CrB-type YGe in Cmcm, +2.4% shear strain between [010] and [100] by r2SCAN+D3(BJ)+SOC => density of states N(E) averaged over approximately EF ± 0.2 eV 0.451 states/eV per atom, average vF 5.001 10⁵ m/s, strain energy Es 2.316 meV per atom, shear stress σs 1.371 GPa
SrCu3Ag2 in P6/mmm by HSE06 (remark: doubtful) => density of states N(E) averaged over approximately EF ± 0.2 eV 0.332 states/eV per atom
LaHf2CoIr in Cmcm by PBEsol => density of states N(E) averaged over approximately EF ± 0.2 eV 0.799 states/eV per atom, VRH shear modulus G 34.53 GPa, VRH-averaged elastic modulus E 94.99 GPa, Hill-averaged Poisson ratio 0.376, longitudinal wave speed cL in a polycrystal 3.785 km/s, transverse sound velocity vt of the polycrystalline aggregate 1.690 km/s
TiV2Si6 in C222 by PBEsol => density of states N(E) averaged over approximately EF ± 0.2 eV 0.335 states/eV per atom, VRH shear modulus G 148.0 GPa, VRH-averaged elastic modulus E 346.7 GPa, Hill-averaged Poisson ratio 0.171, longitudinal wave speed cL in a polycrystal 9.046 km/s, transverse sound velocity vt of the polycrystalline aggregate 5.697 km/s
Ni4AuIn in C2/m, at 5 GPa by SCAN => density of states N(E) averaged over approximately EF ± 0.2 eV 1.162 states/eV per atom
SiPb in Iba2 by HSE06 => density of states N(E) averaged over approximately EF ± 0.2 eV 0.219 states/eV per atom
ordered GeAs0.25P0.75 in I4mm, at 3 GPa by r2SCAN+SOC => density of states N(E) averaged over approximately EF ± 0.2 eV 0.191 states/eV per atom
VO2 in Pnnm, on the lattice of MnO2 by r2SCAN (remark: doubtful) => density of states N(E) averaged over approximately EF ± 0.2 eV 0.476 states/eV per atom, spin polarisation of the electronic states near the Fermi level 100 %, highest spin moment of any atom 1.092 Bohr magnetons
Rh3In4 in R-3m by LDA => density of states N(E) averaged over approximately EF ± 0.2 eV 0.515 states/eV per atom
NbPtSi in Pnma, (110) surface, 9.8 Å film by PBEsol => density of states N(E) averaged over approximately EF ± 0.2 eV 0.725 states/eV per atom
Co4PdNi in Amm2, (110) surface, 4.3 Å film by HSE06 (remark: doubtful: the cells may be in different spin or electronic states, so their differences needn't come from the stated change) => density of states N(E) averaged over approximately EF ± 0.2 eV 0.169 states/eV per atom, spin polarisation of the electronic states near the Fermi level 8.01 %, highest spin moment of any atom 2.270 Bohr magnetons